Computed values

When trigonal CaGeSeO<sub>6</sub> [P312] is calculated with DFT-HSE06, the unit cell volume is 104.1 Å³, the number of atoms in the cell is 9 and the volume per atom is 11.57 Å³.
When Ga3Al2N2As3 [I-4m2] is calculated with DFT-r2SCAN, the unit cell volume (20 atoms) is 344.5 Å³.
We ran DFT-r2SCAN on Sr4In5Sn6 [Cmc21] and found that its unit cell volume (Z = 4) is 1891 Å³.
We ran DFT-r2SCAN on rhombohedral AgInS<sub>2</sub> [R3m] and found that its unit cell volume (hexagonal axes) is 298.0 Å³ and its number of atoms in the cell is 12.
When trigonal Li<sub>3</sub>Cr<sub>5</sub>MoF<sub>18</sub> [P321] is calculated with r2SCAN+U, the unit cell volume (Z = 1) is 314.0 Å³ and the volume per atom is 11.63 Å³.
We ran DFT-r2SCAN on monoclinic SrYGaTe<sub>4</sub> [C2/m] and found that its unit cell volume (28 atoms) is 1010 Å³.
When orthorhombic CsGaTi<sub>2</sub>O<sub>6</sub> [Immm] is calculated with r2SCAN+rVV10, the unit cell volume is 573.6 Å³ and the number of formula units Z is 4.
We ran DFT (LDA) on ScPb2NbO6 [Amm2] and found that its unit cell volume is 264.4 Å³ and its number of formula units Z is 2.
When orthorhombic DyGdAl [Pnma] is calculated with PBE+U, the unit cell volume (12 atoms) is 323.0 Å³.
When monoclinic N<sub>2</sub>H<sub>2</sub>O<sub>2</sub> [C2/c] is calculated with rev-vdW-DF2, the unit cell volume (24 atoms) is 222.0 Å³.
We ran DFT-PBEsol on cubic Sc<sub>6</sub>MgCdC<sub>2</sub> [Fm-3m] and found that its unit cell volume is 751.3 Å³, its number of formula units Z is 4 and its volume per atom is 18.78 Å³.
We ran r2SCAN+U on Ba2VSi2O8 [P4bm] and found that its unit cell volume is 378.3 Å³ and its number of atoms in the cell is 26.
When hexagonal SrIr<sub>3</sub>Cu<sub>2</sub> [P6/mmm] is calculated with DFT-r2SCAN, the unit cell volume is 100.5 Å³, the number of formula units Z is 1 and the volume per atom is 16.75 Å³.
When Zr3PtPdNiCd3 [P-62m] is calculated with DFT-r2SCAN, the unit cell volume is 334.1 Å³ and the number of formula units Z is 2.
We ran DFT-PBEsol on Mn2FePtNi4Pd4 [P1] and found that its unit cell volume is 153.9 Å³ and its number of formula units Z is 1.
We ran r2SCAN+D3(BJ) on rhombohedral Ag<sub>2</sub>TeI<sub>6</sub> [R-3] and found that its unit cell volume (hexagonal axes, Z = 3) is 964.1 Å³.
When rhombohedral Ba<sub>8</sub>RhP<sub>3</sub>I<sub>4</sub> [R-3m] is calculated with r2SCAN+rVV10, the unit cell volume (hexagonal axes, 48 atoms) is 1877 Å³.
We ran DFT-PBEsol on tetragonal FrRb<sub>2</sub>TaO<sub>4</sub> [I-42m] and found that its unit cell volume (Z = 2) is 373.8 Å³.
When monoclinic Bi<sub>6</sub>Mo<sub>2</sub>O<sub>15</sub> [C2] is calculated with r2SCAN+D4, the unit cell volume (Z = 2) is 713.5 Å³.
When rhombohedral TlAgGa<sub>2</sub>Cl<sub>8</sub> [R-3] is calculated with r2SCAN+rVV10, the unit cell volume (hexagonal axes, 36 atoms) is 916.9 Å³ and the volume per atom is 25.47 Å³.
When tetragonal Nb<sub>5</sub>S<sub>2</sub> [I4/mmm] is calculated with vdW-DF3-opt1, the unit cell volume (14 atoms) is 234.8 Å³.
When C17H20O [Cc] is calculated with r2SCAN+rVV10, the unit cell volume is 1271 Å³ and the number of atoms in the cell is 152.
We ran DFT-r2SCAN on MoCrBH [P4/mbm] and found that its unit cell volume (16 atoms) is 139.2 Å³ and its volume per atom is 8.700 Å³.
When rhombohedral Hg<sub>3</sub>Zn<sub>2</sub>S<sub>4</sub>Te [R3m] is calculated with Stillinger-Weber (force field), the unit cell volume (hexagonal axes, 30 atoms) is 737.2 Å³.